Simulation summary

BEEF-vdW gives Ge3Se2Te (space group #11) a hole effective mass (harmonic mean over directions) of 0.169 m0.
r2SCAN meta-GGA gives beta-TaON (space group P21/c) a shear modulus μ of 142 GPa, a modulus of elasticity in tension of 366 GPa, a Poisson's ratio of 0.29, a mass per unit volume of 10.9 g/cm^3, a bulk modulus (K) of 291 GPa and a universal anisotropy of 0.45.
r²SCAN+rVV10 gives La3In5S12 (space group #230) (calculated at 600 K) a lattice thermal conductivity of 1.5 W/m·K, a κL (isotopically pure) of 1.5 W/m·K, a κL at 100 nm grain size of 1.1 W/m·K, a thermal diffusivity of the lattice of 0.92 mm²/s, an isochoric volumetric heat capacity of 1.63 MJ/(m³ K) and a heat-capacity-weighted anharmonic phonon linewidth as a percentage of frequency of 4.5.
r²SCAN+rVV10 predicts that BaIrSiO6 (space group #149) (+1% [11-20] uniaxial strain) has a calculated Eg of 0.00 eV.
r²SCAN+rVV10 gives Si2C2H3Cl5 (space group #2) an elastic modulus c11 of 20.2 GPa, an elastic modulus c12 of 4.4 GPa, an elastic modulus c13 of 3.7 GPa, an elastic modulus c22 of 18.8 GPa, an elastic modulus c23 of 9.6 GPa and an elastic modulus c33 of 22.1 GPa.
HSE06 hybrid DFT gives holes in NaSmTe2 (space group R-3m) a (PF/τ)_max (300 K) of 13 ×10¹⁰ W/(m K² s), a (PF/τ)_max (600 K) of 34 ×10¹⁰ W/(m K² s) and a (PF/τ)_max (900 K) of 54 ×10¹⁰ W/(m K² s).
DFT (PBEsol) predicts that CaScLi2Ga2 (space group #164) (+4.5% (0001) biaxial strain) has a V/N of 21.5 Å^3/atom.
DFT (PBEsol) gives TiSnSe (space group #129) a bulk elastic modulus of 99 GPa.
r2SCAN meta-GGA predicts that Cr8Ir (space group #139) has a largest sphere-integrated spin magnetisation of 2.57 μ_B and an altermagnetic stabilisation energy, min E_other − min EAM of -370 meV per magnetic atom.
an optimally tuned hybrid with spin-orbit coupling predicts that wurtzite-derived cadmium germanium nitride has a calculated Eg of 2.43 eV.
r2SCAN meta-GGA gives CaMg14ZnO16 (space group #123) an electron DOS effective mass of 0.38 m0, a conduction-band effective DOS at 300 K of 5.8e+18 cm⁻³, a CB1–CB2 separation of 2.24 eV, a hole eff. mass of 2.0 m0, a valence-band density-of-states effective mass of 4.3 m0 and an effective DOS Nv (T = 300 K) of 2.2e+20 cm⁻³.
r²SCAN+rVV10 predicts that Tl2GeSe3 (space group #2) has a n(Se 4p) per atom summed over filled states of 4.4 and a barycentre of the filled part of the Se 4p band referenced to the valence band edge Ev of -2.25 eV.
r2SCAN meta-GGA predicts that Fe2Ni2Pd2Pt (space group C2/m) has an electric field gradient (EFG) Vzz at palladium nuclei of 2.06 ×10²¹ V/m², a (Vxx − Vyy)/Vzz at the Pd site of 0.53, a Pd quadrupolar coupling magnitude of 32.9 MHz and a highest ν_NQR(Pd) of 9.41 MHz.
r²SCAN+rVV10 predicts that R-3m KNdTe2(10-14) deposited on P21/c Ba3As14(010) has a work of separation of 0.412 J/m^2, a minimum distance across the interface d_min of 2.89 angstrom and an interfacial dipole energy of -0.471 eV.
r²SCAN+rVV10 predicts that C3H5LiO4 (space group #14) has a layer exfoliation energy of 27.2 meV Å⁻², an E_exfoliation of 52 meV per atom, an E_exf (unrelaxed layer) of 66.0 meV Å⁻² and a depth of the monolayer valence band maximum below the vacuum level of 6.51 eV.
r²SCAN+U+rVV10 gives Tl4CrBr7 (space group #12) an average Bader charge of Tl of 0.69 e, an average Bader charge of Cr of 1.45 e and an average Bader charge of Br of -0.60 e.
r2SCAN meta-GGA predicts that the (0001) surface plane of ScGaO3 (space group #148) has a surface energy γ of 1.19 J/m^2.
r2SCAN meta-GGA predicts that the (10-11) surface plane of CuGeAsSe (space group #160) (a half layer of Cu termination above Se) has a work function φ of 5.34 eV.
r²SCAN+U predicts that CrO(PO4) (space group #9) has an E_above_hull of 42 meV per atom and a mass per unit volume of 2.91 g/cm^3.
r2SCAN meta-GGA predicts that BaLa2TeO7 (space group #14) has a shear modulus μ of 53.6 GPa, a modulus of elasticity in tension of 135 GPa, a Poisson's ratio of 0.26, a mass per unit volume of 6.67 g/cm^3, a bulk modulus (K) of 91.0 GPa and a universal anisotropy of 0.30.
r2SCAN meta-GGA gives Tm2Fe17C3 (space group R-3m) an ωp of 2.16 eV, an RMS Fermi velocity of 2.01 ×10⁵ m/s, a ρλ of 24.3 ×10⁻¹⁶ Ω m², a smallest principal plasma frequency of 2.07 eV, an ωp,max of 2.33 eV and a ρ0λ along the best axis of 22.4 ×10⁻¹⁶ Ω m².
r2SCAN meta-GGA gives Gd3NiAlS7 (space group #173) a n(Gd 5d) per atom summed over filled states of 1.8, a n(Gd 4f) per atom summed over filled states of 7.1, a barycentre of the filled part of the Gd 4f band referenced to the valence band edge Ev of -4.62 eV, a n(Ni 3d) per atom summed over filled states of 8.5, a barycentre of the filled part of the Ni 3d band referenced to the valence band edge Ev of -2.21 eV and a n(Al 3p) per atom summed over filled states of 1.6.
r²SCAN+rVV10 predicts that MgNi2Bi4 (space group Cmcm) has an unscreened intraband plasma energy of 4.21 eV, a minimum Drude plasma frequency over polarization directions of 3.02 eV, a lowest plasmon frequency of 15.12 eV, a total solar absorptance of an opaque surface of 42 %, a luminous transmittance of a 10 nm thick film of 22 % and a width of the energy range where the principal components of Re ε differ in sign of 0.00 eV.
r²SCAN with HSE06 band edges predicts that Zr substituting for Y (Zr_Y) in double perovskite strontium yttrium tantalate (under the most favorable growth conditions for the defect) has a defect formation energy at the valence band maximum (q = +1) of -4.30 eV, a defect formation energy at the valence band maximum (q = -1) of 6.15 eV and a defect formation energy at the valence band maximum (q = -2) of 12.27 eV.
r2SCAN meta-GGA predicts that a random alloy of Fe0.5Cd0.5Pt (space group P4/mmm) has a V/N of 15.6 Å^3/atom.
r²SCAN+rVV10 predicts that the (122) surface plane of Pd4Ag7Au (space group #2) has a work function φ of 4.78 eV.
r²SCAN+rVV10 gives MoSAt (space group F-43m) an E_above_hull of 0.0 meV per atom, a mass per unit volume of 7.55 g/cm^3 and a ΔEf with SOC of -0.554 eV atom⁻¹.
PET-MAD-S 1.6 (machine-learned potential) predicts that Cs2NaLiSe2 (space group #115) (remark: without LO-TO splitting) has a top zone-centre optical mode of 273 cm-1.
r²SCAN+rVV10 predicts that Ba4OI6 (space group #186) has a CBM effective mass of 2.10 m0.
DFT (PBEsol) gives SrAl2SiSn (space group #156) a lowest q = 0 optical phonon frequency ν_opt (minus sign if imaginary) of 63.74 cm-1, a phonon-limited basal-plane resistivity at 300 K of 47.58 micro-ohm cm, a phonon-limited resistivity along the c axis at 300 K of 219.9 micro-ohm cm, a λ of 0.368 and a conduction-electron mean free path at 300 K of 6.648 nm.
HSE06 + spin-orbit coupling predicts that the junction between Cd0.1875Zn0.8125Se and Zn0.75Hg0.25Se on GaAs(001) has a conduction band offset Ec(second layer) − Ec(first layer) of -0.414 eV, a valence band offset Ev(first layer) − Ev(second layer) of -0.193 eV, a calculated band gap of the first layer of 2.07 eV and a calculated band gap of the second layer of 1.46 eV.
r²SCAN with HSE06 band edges gives a native Ti interstitial (Ti_i) in Al4TiO8 (space group #12) (remark: further charges may be stable) an unpaired-electron count n_unp at a net charge of +4 of 0.00, an unpaired-electron count n_unp at a net charge of +3 of 1 and an unpaired-electron count n_unp at a net charge of +1 of 1.